- trigonal HfPtS3Te (space group P3m1, no. 156): r2SCAN+rVV10 (remark: without LO-TO splitting) highest-frequency Γ mode without LO–TO splitting 329 1/cm
- Ca6ZrSe8 (space group Fm-3m), at 1 GPa: GGA-PBEsol minimum optical phonon frequency ω_min at the Γ point (imaginary modes negative) 73.25 1/cm, mean clamped-ion dielectric constant 6.321, zero-frequency electronic refractive index (directional average) 2.514, ne − no 0.000
- MgZn5Ti12O30 (space group P1): r²SCAN mean atomic volume 11.5 Å3/atom
- rhombohedral Sr2Pd3O8 (space group R-3m, no. 166), at 600 K: r²SCAN heat-carrier mean free path (median) 29 nm, median group velocity of heat-carrying phonons 2.9 km s⁻¹, median phonon lifetime (heat-carrying modes) 8.8 ps
- monoclinic MgMnP4O12 (space group C2/c, no. 15): r2SCAN+U gravimetric heat capacity at constant volume (298 K) 0.717 J g⁻¹ K⁻¹
- trigonal Ba3MgTc2O9 (space group P-3m1, no. 164): r²SCAN average QTAIM atomic volume of Ba 20.7 Å^3, average QTAIM atomic volume of Mg 4.7 Å^3, average QTAIM atomic volume of Tc 9.6 Å^3, average QTAIM atomic volume of O 12.3 Å^3
- C18H15NO6 (space group P-1): r2SCAN+rVV10 energy above the convex hull 431 meV per atom, atomization energy per atom 4.98 eV/atom, density ρ 1.56 g/cm^3
- tetragonal Ti2FeAl2 (space group I41/amd, no. 141): r²SCAN real part ε1 of the complex permittivity for 633 nm light 0.28, imaginary permittivity ε″ at 633 nm 27
- Bi2Te2Se(0001) with a NiSi2(111) overlayer: r2SCAN+rVV10 (remark: this method failed a lab check: work of separation) work of separation (WoS) 0.429 J m⁻²
- tetragonal MgGa2SiN4 (space group I-42m, no. 121), N vacancy: HSE (3+/2+) defect level above the top of the valence band 0.64 eV, (3+/2+) defect level below the bottom of the conduction band 3.55 eV, (2+/+) defect level above the top of the valence band 0.74 eV, (2+/+) defect level below the bottom of the conduction band 3.46 eV, (+/0) defect level above the top of the valence band 3.33 eV, (+/0) defect level below the bottom of the conduction band 0.86 eV
- tetragonal RbKCa2As2 (space group P4mm, no. 99): r2SCAN+rVV10 shifted to the HSE06 gap calculated absorption onset relative to the band gap 0.34 eV, absorption threshold for vertical transitions at α = 10 μm⁻¹ 2.78 eV, 589 nm absorption coefficient due to k-conserving transitions 0.00 per μm, ideal solar cell efficiency for a 0.5 μm thick absorber with direct absorption only 12.2 %
- monoclinic Na2Ag3OsO6 (space group C2/m, no. 12): r²SCAN Os spin moment magnitude (with SOC) 0.30 μ_B
- ZnGaAlSe4 (space group I-4): r²SCAN shear modulus μ 27.5 GPa, Young's modulus 68.9 GPa, Poisson's ratio (μ) 0.25, density ρ 4.72 g/cm^3, bulk modulus (K) 46.1 GPa, universal elastic anisotropy index 1.1
- FeZrTaO6 (space group P42nm): r2SCAN+U pressure derivative of the band gap 18.8 meV/GPa, calculated bandgap volume deformation potential αV -4.01 eV, calculated dE_g^dir/d ln V -4.23 eV, slope of ln(magnetic moment) vs. ln(volume) 0.07, bulk modulus (K) 214 GPa
- monoclinic La4CoCl5 (space group C2/m, no. 12), (010) surface, 8.7 Å film: r²SCAN VBM depth below vacuum 2.29 eV
- m-ZrO2, Ga at the Zr position neighboring Hf at the Zr position: HSE complex binding energy (> 0 is attractive) for (Ga(Zr)–Hf(Zr)) (q = 0) from Ga(Zr) (q = 0) + Hf(Zr) (q = 0) 0.01 eV, complex binding energy (> 0 is attractive) for (Ga(Zr)–Hf(Zr)) (q = -1) from Ga(Zr) (q = -1) + Hf(Zr) (q = 0) 0.01 eV